Simulation summary

## Na2CuCrF7 (space group Pnma)
r²SCAN+U results
magnetic moment per formula unit: 0.00 μB